First-principles data

According to r2SCAN meta-GGA, Eu-151 Mossbauer data on NaEuVO₄ (Cmcm) has an isomer shift (IS) at the Eu site relative to EuF₃ of -9.5 mm/s, a Eu Mössbauer quadrupole coupling constant e²qQ of 7.82 mm/s, a Eu-site V_zz of 6.22 ×10²¹ V/m² and a Eu-site field-gradient asymmetry parameter of 0.12.

According to r2SCAN meta-GGA, Eu-151 Mossbauer data on EuAu₅Ga (I4̄m2) has an isomer shift (IS) at the Eu site relative to EuF₃ of -8.9 mm/s, a Eu Mössbauer quadrupole coupling constant e²qQ of -3.99 mm/s, a Eu-site V_zz of -3.18 ×10²¹ V/m² and a Eu-site field-gradient asymmetry parameter of 0.00.

According to r2SCAN+rVV10, Eu-151 Mossbauer data on C₂₄H₂₈EuLiN₈S₄ (C2) has an isomer shift (IS) at the Eu site relative to EuF₃ of -1.9 mm/s.

According to r2SCAN+rVV10, Eu-151 Mossbauer data on Na₃Eu₃Bi₂Sb (P6̄2m) has an isomer shift (IS) at the Eu site relative to EuF₃ of -11.6 mm/s, a Eu Mössbauer quadrupole coupling constant e²qQ of 10.90 mm/s, a Eu-site V_zz of 8.67 ×10²¹ V/m² and a Eu-site field-gradient asymmetry parameter of 0.10.

According to r2SCAN meta-GGA, the 151Eu Mössbauer spectrum of Eu2Fe2Ge2C (C2/m) has an isomer shift (IS) at the Eu site relative to EuF₃ of -7.1 mm/s.

According to r2SCAN+rVV10, the 151Eu Mössbauer spectrum of K6EuBr8 (Fm-3m) has an isomer shift (IS) at the Eu site relative to EuF₃ of -13.6 mm/s and a Eu Mössbauer quadrupole coupling constant e²qQ of 0.00 mm/s.

According to r2SCAN meta-GGA, Eu-151 Mossbauer data on CaEu₂IrO₆ (P2₁/c) has an isomer shift (IS) at the Eu site relative to EuF₃ of -3.9 mm/s.